LuCuAs2 [P4/nmm]; MACE-MPA-0 (machine-learned potential); cell volume (8 atoms) 145.0 Å³; volume per atom 18.12 Å³
BaSb [P-6m2]; DFT (PBEsol); cell volume V (4 atoms) 166.7 Å³; volume per atom 41.67 Å³
GaBAsSb [R3m]; SevenNet-l3i5 (machine-learned potential); unit cell volume (hexagonal axes) 249.1 Å³; number of formula units Z 3
Cs2Na2Mg3CdSb4 [Cm]; SevenNet-0 (machine-learned potential); cell volume V (24 atoms) 823.7 Å³